rocksalt ScP was studied in LDA, where its volume of the unit cell (8 atoms) equals 141.1 Å³.
Within HSE06, Pb15ZnTe16 (space group Im-3m) is found to have a volume of the unit cell (Z = 2) of 2177 Å³ and a volume per atom of 34.02 Å³.
Within r2SCAN, LaPtBeH (space group P4/nmm) is found to have a volume of the unit cell of 129.6 Å³, a number of formula units Z of 2 and a volume per atom of 16.20 Å³.
Within LDA, MoSSe (space group P-3m1) is found to have a volume of the unit cell (Z = 2) of 109.2 Å³.